DFT results

* strontium zirconium iridium oxide Sr2ZrIrO6 [C2/m], at 2 GPa: DFT (r2SCAN) magnetic moment per atom 0.10 μB/atom
* vanadium molybdenum silicide V3Mo3Si2 [R32]: DFT (r2SCAN) a 6.753 Å, c-axis lattice parameter 8.270 Å, ρ_calc 7.577 g/cm³, avg. NN distance r_NN 2.449 Å, shortest Si nearest-neighbour distance 2.632 Å, longest Si bond length in the first coordination shell 2.711 Å